Calculated properties

We ran PET-OMAD-S (machine-learned potential) on MgAg2Zn3 (P6/mmm) and found that its cell volume V (6 atoms) is 99.98 Å³.

We ran r²SCAN on LiAsF6 (R-3) and found that its cell volume V (hexagonal axes) is 278.3 Å³ and its number of formula units Z is 3.

We ran r²SCAN+SOC on orthorhombic-II HfO2 and found that its cell volume V (Z = 4) is 118.7 Å³.

We ran HSE on Ca4AlGa3As4O4 (Cm) and found that its cell volume V is 605.5 Å³ and its number of formula units Z is 2.

When CaAl2As2 (R-3m) is calculated with N12-SX, the cell volume V (hexagonal axes) is 344.1 Å³ and the number of formula units Z is 3.

When Sr2N2H (C2/c) is calculated with GGA-PBEsol, the cell volume V (Z = 4) is 349.1 Å³.

When GeO2 (Ama2) is calculated with PBEsol+D3(BJ), the cell volume V (24 atoms) is 378.7 Å³.

We ran SCAN on B2 TaRu (Pm-3m) and found that its cell volume V is 30.93 Å³ and its number of atoms in the cell is 2.

When HfNi2Ga (Fm-3m) is calculated with GGA-PBEsol, the cell volume V (16 atoms) is 215.3 Å³ and the volume per atom is 13.46 Å³.

When LaPtCd (P-62m) is calculated with r²SCAN, the cell volume V (9 atoms) is 214.0 Å³.

When CsAlS3 (Cc) is calculated with r²SCAN+rVV10, the cell volume V (Z = 4) is 572.8 Å³.

When LaLu2Cu (P4mm) is calculated with WC, the cell volume V is 99.90 Å³, the number of atoms in the cell is 4 and the volume per atom is 24.97 Å³.

When 3R-CaSi2 is calculated with MACE-MPA-0 (machine-learned potential), the cell volume V (hexagonal axes, 9 atoms) is 197.9 Å³.

We ran MACE-MPA-0 (machine-learned potential) on Zn2SiTe4 (I-42m) and found that its cell volume V (14 atoms) is 436.5 Å³.

We ran PET-OMat-S (machine-learned potential) on GaSb (Pa-3) and found that its cell volume V (Z = 8) is 439.2 Å³.

We ran r²SCAN on alpha′-Ga2S3 (Cc) and found that its cell volume V is 439.4 Å³, its number of atoms in the cell is 20 and its volume per atom is 21.97 Å³.